Within PBEsol, GaScAl2N4 (gallium scandium aluminum nitride) [R-3m] is found to have a D_calc of 5.008 g/cc, a mean NN distance of 2.082 angstrom, an a-axis lattice constant of 2.979 angstrom, a unit-cell edge length c of 29.07 angstrom and an avg. NN distance at the Ga site (6 neighbors) of 2.120 angstrom.